Task: estimate the MACE-MPA-0 (machine-learned potential) result for orthorhombic Ti3TaC2Si2 (Pmm2) (under 6 GPa pressure).
Answer: cell volume per atom 13 A^3/atom

Q: What does HSE06 hybrid DFT give for monoclinic Bi2SiO5 (C2/c)?
A: The computed Eg^dir is 4.27 eV, the computed band gap including spin-orbit coupling is 3.73 eV and the computed direct band gap with SOC is 3.77 eV.

Task: estimate the HSE06 hybrid DFT result for orthorhombic VMnSbO6 (Pbcn).
Answer: electronic contribution to the dielectric constant 4.99, refractive index (RI) 2.23, birefringence 0.166, reflectance R (hν < Eg) 0.146 and electronic part of the polarisability (αel) 13.5 Å³ per formula unit

Q: What does r²SCAN+rVV10 give for orthorhombic In2Te3 (Imm2) (300 K)?
A: The median speed of heat-carrying phonons along the highest-κ direction is 1.1 km/s and the median lifetime of the phonons responsible for heat conduction along the easiest heat-flow direction is 13 ps.